Computed values

When Cs₂F₆LaTl (P2₁/c) is calculated with r²SCAN, the lanthanum 5d occupation number per atom is 1.0, the mean energy of the filled lanthanum 5d states measured from the valence band edge is -2.80 eV, the lanthanum 4f occupation number per atom is 0.2, the mean energy of the filled lanthanum 4f states measured from the valence band edge is -2.11 eV, the fluorine 2p occupation number per atom is 5.6 and the mean energy of the filled fluorine 2p states measured from the valence band edge is -2.26 eV.
We ran HSE06 on a (1 1 0)-oriented CdSn₄Te₅ surface (I4) (t_film = 20.9 Å) and found that its calculated electronic band gap is 0.26 eV.
We ran r²SCAN with spin–orbit coupling on electrons in barium trisulfide (P4̄2₁m) and found that its thermoelectric power at 600 K and a carrier density of 1e+18 cm⁻³ is -620 μV K⁻¹, its thermoelectric power at 600 K and a carrier density of 1e+19 cm⁻³ is -423 μV K⁻¹, its thermoelectric power at 600 K and a carrier density of 1e+20 cm⁻³ is -235 μV K⁻¹ and its thermoelectric power at 600 K and a carrier density of 1e+21 cm⁻³ is -99 μV K⁻¹.
We ran r²SCAN and r²SCAN+rVV10 on spinel Ho₂MgSe₄ and found that its frequency of the highest polar LO mode is 288 cm⁻¹.
When CdS(112̄0) (P6₃mc) on CuInS₂(101) (I4̄2d) is calculated with r²SCAN+rVV10, the ideal work of adhesion is 0.61 J m⁻², the distance between the closest film and substrate atoms is 2.52 Å and the interfacial dipole is -0.16 eV.
When Ca₃O₄Sr (Pm3̄m) (+3% biaxial strain parallel to (001)) is calculated with PBEsol, the static relative permittivity is 36.5.
We ran HSE06 with spin–orbit coupling on holes in strontium scandate (Cmcm) and found that its maximum power factor per unit relaxation time (PF/τ) at 300 K is 17 ×10¹⁰ W/(m K² s), its maximum power factor per unit relaxation time (PF/τ) at 600 K is 32 ×10¹⁰ W/(m K² s) and its maximum power factor per unit relaxation time (PF/τ) at 900 K is 39 ×10¹⁰ W/(m K² s).
When Ga₁₈S₄₉Se₃₃ glass is calculated with r²SCAN+rVV10 (remark: a learned potential made the glass; its conductivities tend to be high), the Cahill minimum lattice thermal conductivity at 300 K is 0.33 W/mK, the Cahill-Pohl lower limit to the thermal conductivity at high T is 0.33 W/mK, the v_L is 2.60 km/s and the shear sound velocity is 1.40 km/s.
We ran r²SCAN on KVO₂(SeO₄)·3H₂O (P2₁) and found that its selenium 4p occupation number per atom is 1.4, its mean energy of the filled selenium 4p states measured from the valence band edge is -5.44 eV, its oxygen 2p occupation number per atom is 4.9 and its mean energy of the filled oxygen 2p states measured from the valence band edge is -2.45 eV.
We ran r²SCAN on GaMg₃Pd (Pmmn) and found that its ratio of absorption cross-section to particle volume for a small sphere suspended in water at wavelengths of 400 to 700 nm is 13 μm²/μm³ and its ratio of absorption cross-section to particle volume for a small sphere suspended in water at wavelengths of 700 to 1350 nm is 4.3 μm²/μm³.
We ran r²SCAN on Ir₂Mg₅ (P6₃/mmc) and found that its total DOS at the Fermi energy calculated with SOC is 0.36 per eV per atom and its cohesive energy E_c including the spin-orbit interaction is 3.38 eV per atom.
We ran a dielectric-dependent hybrid with spin–orbit coupling on the K₀.₅Na₀.₅SbO₃–AgNbO₃ heterointerface on a (001) AgNbO₃ substrate and found that its valence band step from AgNbO₃ to K₀.₅Na₀.₅SbO₃ is -1.310 eV, its calculated E_g(K₀.₅Na₀.₅SbO₃) is 2.399 eV and its calculated E_g(AgNbO₃) is 2.263 eV.
When Al₄FePd₃ (P4/mmm) is calculated with SOGGA, the frequency of the lowest Γ-point optical mode (negative values denote imaginary frequencies) is 85.79 cm⁻¹.
When CsCdAsS3 (P21/c) is calculated with r²SCAN+rVV10 shifted to the HSE06 gap, the lowest photon energy with direct absorption coefficient α_dir ≥ 1 μm⁻¹ is 3.63 eV, the calculated absorption onset relative to the band gap is 0.10 eV, the lowest photon energy with direct absorption coefficient α_dir ≥ 10 μm⁻¹ is 3.73 eV, the linear absorption coefficient (direct transitions, 589 nm) is 0.00 per μm and the limiting efficiency of a 0.5-micrometre-thick solar cell based on the direct absorption spectrum is 0.7 %.
When AlCrIr₂ (P4/mmm) is calculated with r²SCAN, the average volume per atom is 13.6 A^3/atom.
When Ca₂Ni₄P₃Si (P4mm) is calculated with r²SCAN, the ratio of absorption cross-section to particle volume for a small sphere suspended in water at wavelengths of 400 to 700 nm is 18 μm²/μm³ and the ratio of absorption cross-section to particle volume for a small sphere suspended in water at wavelengths of 700 to 1350 nm is 10 μm²/μm³.
When Cs8Sb2S (Immm) is calculated with r²SCAN+rVV10, the calculated minimum direct band gap is 0.99 eV and the calculated band gap including spin-orbit coupling is 0.74 eV.
We ran r²SCAN+U on CrO₁₂P₃TiZn (R3c) and found that its saturation magnetic polarisation J_s is 0.16 T.
We ran MACE-MPA-0 (machine-learned potential) on Ga₅RhU (P4/mmm) (+0.8% strain applied along the [100] axis) and found that its average volume per atom is 18.5 A^3/atom.
We ran r²SCAN on Ba₂Bi₂Mn₃O₂ (I4/mmm) and found that its Drude plasma frequency is 0.59 eV, its rms electron group velocity at E_F is 1.77 ×10⁵ m/s, its figure of merit ρ_0λ is 300 ×10⁻¹⁶ Ω m², its minimum plasma frequency is 0.23 eV, its maximum Drude plasma frequency is 0.70 eV and its ρλ along the most favorable axis is 218 ×10⁻¹⁶ Ω m².
When Sr2Ca2NiCo3 (Pm) (2 + 2 superlattice) is calculated with r²SCAN, the magnetization M is 0.50 μB per atom.
When N substituting for O (N_{O}) in CoO₆ScSm₂ (P2₁/c) (4e site (0.14, 0.21, 0.45)) is calculated with r²SCAN with HSE06 band edges, the ZPL position for hole capture by a center of charge -1 is 2.31 eV and the emission peak energy for radiative hole capture in charge state -1 is 1.71 eV.
We ran r²SCAN+rVV10 shifted to the HSE06 gap on Bi₂Cl₆F₃Rb₃ (P3̄m1) and found that its lowest photon energy with direct absorption coefficient α_dir ≥ 1 μm⁻¹ is 4.20 eV, its calculated absorption onset relative to the band gap is 0.05 eV, its lowest photon energy with direct absorption coefficient α_dir ≥ 10 μm⁻¹ is 4.98 eV, its linear absorption coefficient (direct transitions, 589 nm) is 0.00 per μm and its limiting efficiency of a 0.5-micrometre-thick solar cell based on the direct absorption spectrum is 0.0 %.
When Rb2TiBrCl5 (I4mm) (+2.25% uniaxial strain along [110], other dimensions held) is calculated with mTASK, the calculated E_g (direct) is 2.918 eV.